Q: What does r²SCAN+rVV10 give for cubic ZnCr2O4(111)/monoclinic MnPS3(001)?
A: The shortest film–substrate distance is 1.66 angstrom.

Q: What does r²SCAN+rVV10 give for cubic Cu3NbSe4(100)/cubic Ge(100)?
A: The shortest film–substrate distance is 2.42 angstrom.